{"formula": "ordered Sr₀.₂₅Ca₀.₇₅O", "sg": "Pm-3m", "case": "hydrogen interstitial defect, in the growth limit that most favours this defect", "xc": "r2SCAN with HSE06 band edges", "defect formation energy at mid-gap [eV]": 1.54}
{"formula": "Ba₃Al₃As₅", "sg": "R-3c", "case": "missing aluminum atom, Wyckoff position 18e (0.27, 0, 0.25), at the chemical potential limit most favorable to the defect", "xc": "r2SCAN+rVV10 with HSE06 band edges", "remark": "further charges may be stable", "defect formation energy at mid-gap [eV]": 0.67}
{"formula": "DyPtSb", "sg": "F-43m", "case": "C on Sb's site, in the growth that favours it most", "xc": "r2SCAN with HSE06 band edges", "defect formation energy at mid-gap [eV]": 4.66}
{"formula": "Cu6As4S9", "sg": "P1", "case": "Se on As's site, site 1a at 0.87 0.29 0.37, in the growth that favours it most", "xc": "r2SCAN with HSE06 band edges", "remark": "further charges may be stable", "defect formation energy at mid-gap [eV]": 1.18}
{"formula": "CuZn₂AlS₄", "sg": "I-42m", "case": "zinc on the copper site, in the growth limit that most favours this defect", "xc": "r2SCAN with HSE06 band edges", "remark": "further charges may be stable", "defect formation energy at mid-gap [eV]": 0.41}
{"formula": "zinc-blende Ge₀.₅Si₀.₅", "sg": "F-43m", "case": "argon interstitial defect, in the growth limit that most favours this defect", "xc": "r2SCAN with HSE06 band edges", "defect formation energy at mid-gap [eV]": 5.94}
{"formula": "beta-K2CO3", "sg": "C2/c", "case": "Ca on K's site, site 4a at 0 0 0, in the growth that favours it most", "xc": "r2SCAN with HSE06 band edges", "remark": "further charges may be stable", "defect formation energy at mid-gap [eV]": 0.18}
{"formula": "Ca₅Si₂N₆", "sg": "C2/m", "case": "nitrogen self-interstitial, in the growth limit that most favours this defect", "xc": "r2SCAN with HSE06 band edges", "remark": "further charges may be stable", "defect formation energy at mid-gap [eV]": 2.49}
{"formula": "Ca₅Ge₃O₁₁", "sg": "P-1", "case": "oxygen self-interstitial, in the growth limit that most favours this defect", "xc": "r2SCAN with HSE06 band edges", "defect formation energy at mid-gap [eV]": 1.64}
{"formula": "La₂SnS₅", "sg": "Pbam", "case": "tin on the sulfur site, Wyckoff position 4g (0.19, 0.07, 0), chemical potential limit giving the lowest defect formation energy", "xc": "r2SCAN with HSE06 band edges", "remark": "further charges may be stable", "defect formation energy at mid-gap [eV]": 1.39}
{"formula": "CsOH (cesium hydroxide)", "sg": "Pnma", "case": "barium on the cesium site, in the growth limit that most favours this defect", "xc": "r2SCAN with HSE06 band edges", "defect formation energy at mid-gap [eV]": -0.11}
{"formula": "BiMgVO5", "sg": "P21/c", "case": "Bi on Mg's site, in the growth that favours it most", "xc": "r2SCAN with HSE06 band edges", "remark": "further charges may be stable", "defect formation energy at mid-gap [eV]": 0.29}
{"formula": "Ba₂P₂S₆ (barium hexathiohypodiphosphate)", "sg": "P2₁/c", "case": "hydrogen interstitial defect, in the growth limit that most favours this defect", "xc": "r2SCAN+rVV10 with HSE06 band edges", "defect formation energy at mid-gap [eV]": 1.87}
{"formula": "MgTiN₂", "sg": "R-3m", "case": "missing titanium atom, in the growth limit that most favours this defect", "xc": "r2SCAN with HSE06 band edges", "remark": "By its imaginary polar vibration the perfect crystal would distort at 0 K, and these numbers are for the undistorted form", "defect formation energy at mid-gap [eV]": 5.44}
{"formula": "tilasite (CaMg(AsO₄)F)", "case": "missing magnesium atom, in the growth limit that most favours this defect", "xc": "r2SCAN with HSE06 band edges", "defect formation energy at mid-gap [eV]": 2.36}
{"formula": "PtIn₆Ge₂O₉", "sg": "Fm-3m", "case": "germanium self-interstitial, in the growth limit that most favours this defect", "xc": "r2SCAN with HSE06 band edges", "remark": "further charges may be stable", "defect formation energy at mid-gap [eV]": 4.57}
{"formula": "TaVO₅", "sg": "P2₁/c", "case": "hydrogen interstitial defect, in the growth limit that most favours this defect", "xc": "r2SCAN with HSE06 band edges", "remark": "further charges may be stable", "defect formation energy at mid-gap [eV]": -0.71}
{"formula": "K₄(H₂P₂O₇)₂·H₂O", "sg": "C2/c", "case": "strontium on the potassium site, 8f site at (0.22, 0.41, 0.37), most favorable growth conditions for the defect", "xc": "r2SCAN with HSE06 band edges", "remark": "further charges may be stable", "defect formation energy at mid-gap [eV]": 0.93}
{"formula": "α-tellurium dioxide", "sg": "P4₁2₁2", "case": "oxygen self-interstitial, in the growth limit that most favours this defect", "xc": "r2SCAN with HSE06 band edges", "remark": "further charges may be stable", "defect formation energy at mid-gap [eV]": 1.48}
{"formula": "ZnInGaO4", "sg": "R3m", "case": "Bi on In's site, in the growth that favours it most", "xc": "r2SCAN with HSE06 band edges", "remark": "further charges may be stable", "defect formation energy at mid-gap [eV]": 0.53}
{"formula": "Cu₂HgSiTe₂Se₂", "sg": "C2", "case": "missing copper atom, in the growth limit that most favours this defect", "xc": "r2SCAN+rVV10 with HSE06 band edges", "defect formation energy at mid-gap [eV]": 0.07}
{"formula": "beta-silicon nitride", "case": "nitrogen on the silicon site, in the growth limit that most favours this defect", "xc": "r2SCAN with HSE06 band edges", "defect formation energy at mid-gap [eV]": 9.44}
{"formula": "3C-silicon carbide", "case": "titanium on the silicon site, in the growth limit that most favours this defect", "xc": "r2SCAN with HSE06 band edges", "defect formation energy at mid-gap [eV]": 2.44}
{"formula": "TiSnO4", "sg": "Cm", "case": "interstitial H, in the growth that favours it most", "xc": "r2SCAN with HSE06 band edges", "remark": "further charges may be stable", "defect formation energy at mid-gap [eV]": -0.23}